Within r2SCAN, Sc₃CrC₃ (scandium chromium carbide) (Cmcm, orthorhombic) is found to have a μ_Cr of 0.03 Bohr magnetons.

Within r2SCAN, TiV₆Cr₂ intermetallic (C2/m, monoclinic) is found to have a μ_Ti of 0.11 Bohr magnetons and a μ_Cr of -0.92 Bohr magnetons.

ScNb₂Mn₃ intermetallic (P4/mmm, tetragonal) was studied in r2SCAN, where its μ_Sc equals -0.23 Bohr magnetons and its μ_Nb equals -1.00 Bohr magnetons.

Within r2SCAN, PuAm4O10 (I4/mmm) is found to have a μ_Pu of 3.52 Bohr magnetons.

EuIn4 (C2/m) was studied in r2SCAN, where its μ_Eu equals 6.93 Bohr magnetons.

Within r2SCAN, Mo₃Cr₃C (molybdenum chromium carbide) (Fd3̄m, cubic) is found to have a μ_Mo of -0.11 Bohr magnetons.

Cs₃YNp₂Se₆ (cesium yttrium neptunium selenide) (C2/m, monoclinic) was studied in r²SCAN+rVV10, where its μ_Np equals 3.75 Bohr magnetons.

Pb2USe4 (Pbam) was studied in r²SCAN+rVV10, where its μ_U equals 2.00 Bohr magnetons.